{"formula": "orthorhombic InP4N7(1 0 0) slab", "sg": "Pmn21, #31", "case": "top layer P, then N", "xc": "r2SCAN meta-GGA", "work function Φ [eV]": 6.38}
{"formula": "tetragonal ZrTi2V2N5(1 1 0) slab", "sg": "I4/mmm, #139", "case": "8.5 Å film", "xc": "HSE06 hybrid DFT", "work function Φ [eV]": 2.77}
{"formula": "triclinic BaFe2IrO6(O2)", "sg": "P-1, #2", "case": "(0 0 1) slab, top layer O, then Ba", "xc": "r2SCAN meta-GGA", "work function Φ [eV]": 3.16}
{"formula": "Ca3TaO6", "sg": "R-3", "case": "(21-31) surface, ending in 2 O over Ta", "xc": "r2SCAN meta-GGA", "work function Φ [eV]": 6.84}
{"formula": "tetragonal GeV4Se8(1 0 1) slab", "sg": "I-4m2, #119", "case": "top layer Ge, then 4 Se", "xc": "r2SCAN meta-GGA", "work function Φ [eV]": 5.45}
{"formula": "monoclinic ZnInGeAs3(0 0 1) slab", "sg": "Cm, #8", "case": "top layer As, then In", "xc": "r²SCAN+rVV10", "work function Φ [eV]": 3.83}
{"formula": "rhombohedral CuHf4N3(01-18) slab", "sg": "R-3m, #166", "xc": "r2SCAN meta-GGA", "work function Φ [eV]": 3.03}
{"formula": "tetragonal Sn4PSe3(1 0 0) slab", "sg": "I4/mmm, #139", "case": "11.6 Å film", "xc": "r2SCAN meta-GGA", "work function Φ [eV]": 4.32}
{"formula": "cubic Sr3B2N4(1 1 0) slab", "sg": "Pm-3m, #221", "xc": "r²SCAN+rVV10", "work function Φ [eV]": 2.70}
{"formula": "hexagonal Pm3Er(0001) slab", "sg": "P63/mmc, #194", "xc": "DFT (PBEsol)", "work function Φ [eV]": 3.34}
{"formula": "cubic RuRhGa2(1 1 1) slab", "sg": "Fm-3m, #225", "case": "top layer half a plane of Rh, then Ga", "xc": "r2SCAN meta-GGA", "work function Φ [eV]": 4.78}
{"formula": "cubic NbRh3(1 0 0) slab", "sg": "Pm-3m, #221", "case": "top layer 2 Rh, then NbRh", "xc": "r2SCAN meta-GGA", "work function Φ [eV]": 4.52}